Ga2AlN2P (P3m1), +2% biaxial strain in the (11-20) plane, other dimensions held
functional: HSEsol
electronic DOS in a window of about ±0.2 eV centered on the Fermi energy: 0.047 states/eV per atom

Au₃Cu (#59)
functional: WC
electronic DOS in a window of about ±0.2 eV centered on the Fermi energy: 0.297 states/eV per atom
total energy with respect to the Pm3̄m structure: 12.27 meV per atom

A15 V3Ge (Pm-3n)
functional: HSEsol
electronic DOS in a window of about ±0.2 eV centered on the Fermi energy: 1.039 states/eV per atom

NiAuSn (#216)
functional: r²SCAN
electronic DOS in a window of about ±0.2 eV centered on the Fermi energy: 0.663 states/eV per atom
average Fermi velocity: 6.742 10⁵ m/s

Ag₅Zn₂ (#139)
functional: LDA
electronic DOS in a window of about ±0.2 eV centered on the Fermi energy: 0.270 states/eV per atom

Mo₃TiC₂Sn₂ (#156)
functional: TM
electronic DOS in a window of about ±0.2 eV centered on the Fermi energy: 0.556 states/eV per atom

HfTi4Mn (C2/m), -3.6% biaxial strain in the (001) plane, other dimensions held
functional: r²SCAN
electronic DOS in a window of about ±0.2 eV centered on the Fermi energy: 0.720 states/eV per atom
E_strained − E_unstrained: 46.15 meV per atom
average in-plane stress (tensile positive): -13.34 GPa

NbNiSi₃ (#65), -0.8% uniaxial strain along [001]
functional: r²SCAN+rVV10
electronic DOS in a window of about ±0.2 eV centered on the Fermi energy: 0.474 states/eV per atom
E_strained − E_unstrained: 0.598 meV per atom
longitudinal stress in uniaxial tension (+) or compression (−): -1.642 GPa